First-principles data

β-Ge3N4 [P63/m] | r²SCAN+rVV10 | maximum acousto-optic figure of merit M2 for longitudinal waves: 3.76 10⁻¹⁵ s³/kg | largest Brillouin scattering figure of merit n⁷p²/ρv: 62.0 10⁻⁹ m² s/kg | pressure coefficient of the mean refractive index: -4.10 10⁻³ per GPa | stress-optical constant C_max: 7.43 per TPa
Y3HfN4 [R-3m] | r²SCAN | crystallographic density Dx: 7.59 g/cm3 | decomposition energy (negative if stable): 15 meV per atom | E_coh: 6.70 eV per atom | D(EF): 0.15 per eV per atom